Computed values

Q: What does r2SCAN give for Ru3Sc5 in P4/mmm?
A: The computed band-gap energy is 0.00 eV.

Task: estimate the PBEsol result for NiCu in P3m1 (at 2 GPa).
Answer: unit cell dimension a 2.468 Å, c-axis length 8.129 Å, density ρ 9.469 g cm⁻³, mean nearest-neighbor separation 2.451 Å, shortest bond length from Ni to its first coordination sphere 2.433 Å and distance from nickel to the furthest atom in its first coordination sphere 2.487 Å

Q: What does r²SCAN+rVV10 give for tungsten difluoride dioxide (WO2F2) in Pmc2_1?
A: The m*_DOS,h is 3.9 m0, the effective density of states for holes at T = 300 K is 2e+20 cm^-3 and the energy offset between the first and second valence bands is 0.84 eV.

Task: estimate the r2SCAN result for AuMgSr in P4/nmm.
Answer: Au 5d orbital occupancy per atom 9.9 and Au 5d-band center vs. EF (occupied states) -4.86 eV

Q: What does GW (G0W0@r²SCAN) give for lithium hexahydroxostannate (Li2Sn(OH)6) in P2_1/c?
A: The computed smallest direct gap is 7.42 eV, the quasiparticle residue at the top of the valence band is 0.79, the spectral weight of the quasiparticle peak at the CBM is 0.86, the computed band gap in the presence of spin-orbit coupling is 7.43 eV and the computed smallest same-k valence-to-conduction gap with SOC is 7.43 eV.

Q: What does r²SCAN+U give for CeYbAl2O6 in Imm2?
A: The Al–O nearest-neighbor distance is 1.88 Å, the Yb–O nearest-neighbor distance is 2.28 Å and the Ce–O nearest-neighbor distance is 2.29 Å.

Task: estimate the r2SCAN result for KO6TaW in Ima2.
Answer: SOC-corrected cohesive energy 6.35 eV atom⁻¹

Q: What does r²SCAN shifted to the HSE06 gap give for CaAgIrF6 in P-31c?
A: The long-wavelength refractive index is 1.62, the optical dielectric constant is 2.62, the refractive index at 589 nm is 1.64, the Δn(λ → ∞) is 0.035, the double refraction for 589 nm light is 0.037 and the νd is 40.

Q: What does r2SCAN give for Al3CuNb2 in P6_3/mmc?
A: The magnetization M is 0.00 Bohr magnetons per atom.

Task: estimate the r²SCAN + SOC result for holes in Sn5SeS4 in C2/m (remark: The undoped crystal's own electrons and holes change the coefficient by 10 μV/K or more up to 10¹⁹ per cm³ at 300 K, up to 10²⁰ at 600 K and up to 10²⁰ at 900 K, and the second set's often at heavier doping and lower temperature too. Those values, of which some even have their sign reversed, hang on the gap, and on giving electrons and holes the same relaxation time. r2SCAN usually makes a gap too narrow. HSE06 gives these bands a gap of 0.13 eV).
Answer: absolute Seebeck coefficient S(T = 600 K) at doping level N = 1e+18 cm⁻³ -26 μV K⁻¹, absolute Seebeck coefficient S(T = 600 K) at doping level N = 1e+19 cm⁻³ 41 μV K⁻¹, absolute Seebeck coefficient S(T = 600 K) at doping level N = 1e+20 cm⁻³ 142 μV K⁻¹ and absolute Seebeck coefficient S(T = 600 K) at doping level N = 1e+21 cm⁻³ 66 μV K⁻¹

Q: What does r²SCAN+rVV10 give for Ga4Se in I4/m?
A: The magnetization M is 0.00 Bohr magnetons per atom.

Q: What does PBEsol give for Pb4SSe2Te in R3m (ordered R3m structure with 30% unlike-atom pairs)?
A: The configurational energy relative to the ordered R3m structure containing 20% unlike pairs is 0.121 meV atom⁻¹.

Task: estimate the r2SCAN result for lead aluminate (PbAl2O4) in Ama2 (temperature: 600 K).
Answer: phononic part of the thermal conductivity 1.5 W m-1 K-1, isotopically pure lattice thermal conductivity 1.5 W m-1 K-1, lattice thermal conductivity κL for 100 nm grains 1.4 W m-1 K-1, thermal diffusivity due to phonons 0.56 mm²/s, CV 2.62 MJ/(m³ K) and heat-capacity-weighted anharmonic linewidth (% of frequency) 6.1

Task: estimate the r2SCAN result for Cr5Rh6Pt in Immm.
Answer: heat of formation -0.18 eV atom⁻¹

Task: estimate the r²SCAN+U result for Fe12O32P7Si in P1 (remark: the magnetic order is undecided).
Answer: largest atomic magnetic moment 3.93 μ_B, magnetization 0.02 T and ferromagnetic stabilization energy relative to the lowest competing magnetic order -15 meV per magnetic atom

Q: What does r2SCAN give for SrMg2Ag3 in Cmcm?
A: The bare plasma frequency ωpl is 4.42 eV, the Fermi-surface rms average of vF is 6.45 ×10⁵ m/s, the ρ0 × λ is 17.5 ×10⁻¹⁶ Ω m², the smallest principal plasma frequency is 3.83 eV, the maximum plasma frequency is 4.83 eV and the electrical resistivity times electron mean free path (ρ·λ) for transport along the best axis is 15.6 ×10⁻¹⁶ Ω m².